| Crystal | Symmetry | Method | Linear specific heat coefficient at the r2SCAN level [mJ/(mol K²)] |
|---|---|---|---|
| monoclinic IrMg2H4 | C2/m, #12 | r2SCAN with the coupling to phonons | 2.94 |
| cubic RhScNaH6 | F-43m, #216 | r2SCAN with the coupling to phonons | 5.81 |
| LaNb3Pb | P4/nmm | r2SCAN with the coupling to phonons | 21.97 |
| RaBaBi | I4/mmm | r2SCAN with the coupling to phonons | 3.87 |